Calculations on a cadmium–vacancy defect pair (Cd<sub>Ga</sub>–V<sub>Ga</sub>) in wurtzite gallium nitride with hybrid DFT (HSE06) (remark: Cd_Ga–v_Ga(-4) may not be converged; Cd_Ga–v_Ga can rearrange into a lower defect; shallow levels aren't counted) yield a most negative thermodynamically stable charge state of -4 e.
With hybrid DFT (HSE06), we obtain for nitrogen on the oxygen site in argutite (germanium dioxide) (remark: shallow levels aren't counted) a most negative thermodynamically stable charge state of -1 e.